Calculated properties

We ran r²SCAN on UFe3B2 [P6/mmm] and found that its site moments (U) is -1.97 μB, its site moments (Fe) is 1.30 μB and its site moments (B) is -0.09 μB.